First-principles data

At the DFT (r2SCAN) level, Zr$_{2}$MoB$_{6}$ [#191] shows a shear modulus G of 209 GPa, a Young's modulus E of 495 GPa, a Poisson's ratio of 0.18, a D$_{calc}$ of 6.50 g/cm^3, a modulus of hydrostatic compression of 259 GPa and an A^U of 0.21. At the DFT (r2SCAN) level, BiScO3 [Pnma] shows a shear modulus G of 76.2 GPa, a Young's modulus E of 197 GPa, a Poisson's ratio of 0.29, a D$_{calc}$ of 7.67 g/cm^3, a modulus of hydrostatic compression of 160 GPa and an A^U of 0.05. At the DFT (r2SCAN) level, Y2NiIn8 [P4/mmm] shows a shear modulus G of 30.3 GPa, a Young's modulus E of 79.1 GPa, a Poisson's ratio of 0.31, a D$_{calc}$ of 7.57 g/cm^3, a modulus of hydrostatic compression of 67.9 GPa and an A^U of 0.22. At the DFT (r2SCAN) level, Zr$_{3}$NiIr$_{2}$Ga$_{2}$Al [#38] shows a shear modulus G of 67.0 GPa, a Young's modulus E of 177 GPa, a Poisson's ratio of 0.32, a D$_{calc}$ of 9.76 g/cm^3, a modulus of hydrostatic compression of 168 GPa and an A^U of 1.7. According to DFT (r2SCAN), Ca$_{6}$Mg$_{5}$Ag [#65] has a shear modulus G of 14.7 GPa, a Young's modulus E of 37.6 GPa, a Poisson's ratio of 0.27, a D$_{calc}$ of 2.15 g/cm^3, a modulus of hydrostatic compression of 27.8 GPa and an A^U of 2.8. At the DFT (r2SCAN) level, Zr$_{2}$Al$_{4}$C$_{5}$ [#166] shows a shear modulus G of 138 GPa and a Young's modulus E of 334 GPa. At the DFT (r2SCAN) level, SrScAg$_{2}$ [#123] shows a shear modulus G of 20.7 GPa, a Young's modulus E of 54.7 GPa, a Poisson's ratio of 0.32, a D$_{calc}$ of 5.97 g/cm^3, a modulus of hydrostatic compression of 51.2 GPa and an A^U of 0.33. According to r2SCAN+rVV10, Ca3Bi5 [I-4m2] has a shear modulus G of 9.3 GPa, a Young's modulus E of 26.0 GPa, a Poisson's ratio of 0.40, a D$_{calc}$ of 7.95 g/cm^3, a modulus of hydrostatic compression of 42.8 GPa and an A^U of 2.0. At the r2SCAN+rVV10 level, Ba$_{2}$SrBiN [#123] shows a shear modulus G of 32.3 GPa, a Young's modulus E of 77.6 GPa, a Poisson's ratio of 0.20, a D$_{calc}$ of 6.11 g/cm^3, a modulus of hydrostatic compression of 43.3 GPa and an A^U of 0.15. According to DFT (r2SCAN), La2CuSbS6 [P21/c] has a shear modulus G of 22.0 GPa, a Young's modulus E of 59.9 GPa, a Poisson's ratio of 0.36, a D$_{calc}$ of 4.92 g/cm^3, a modulus of hydrostatic compression of 69.8 GPa and an A^U of 1.2. At the r2SCAN+rVV10 level, C$_{9}$H$_{10}$Br$_{2}$O [#2] shows a shear modulus G of 5.7 GPa, a Young's modulus E of 14.9 GPa, a Poisson's ratio of 0.31, a D$_{calc}$ of 2.06 g/cm^3, a modulus of hydrostatic compression of 12.8 GPa and an A^U of 1.9. According to DFT (r2SCAN), Ca$_{2}$YC$_{6}$ [#71] has a shear modulus G of 36 GPa and a Young's modulus E of 93 GPa. According to r2SCAN+U, Cu$_{3}$MnO$_{4}$ [#12] has a shear modulus G of 44 GPa and a Young's modulus E of 119 GPa. According to DFT (r2SCAN), FeCo4Ni2CuB4 [Pm, No. 6] has a shear modulus G of 119 GPa and a Young's modulus E of 307 GPa. According to DFT (r2SCAN), Ni$_{4}$Cu$_{4}$Ga [#139] has a shear modulus G of 74.4 GPa, a Young's modulus E of 196 GPa, a Poisson's ratio of 0.32, a D$_{calc}$ of 9.23 g/cm^3, a modulus of hydrostatic compression of 180 GPa and an A^U of 1.3. At the DFT (r2SCAN) level, LiZnFeMo$_{3}$O$_{8}$ [#160] shows a shear modulus G of 61 GPa and a Young's modulus E of 165 GPa.